Computed values

- cubic BaTiO3: DFT (r2SCAN) unit-cell volume (Z = 1) 63.91 Å³
- NiPTe [No. 156]: r2SCAN+rVV10 unit-cell volume (3 atoms) 54.19 Å³
- C16H20Fe4MoN4O20 [No. 121]: r2SCAN+rVV10 unit-cell volume (Z = 2) 1301 Å³, volume per atom 10.01 Å³
- CaPt5As [No. 123]: DFT (r2SCAN) unit-cell volume 117.5 Å³, number of atoms in the cell 7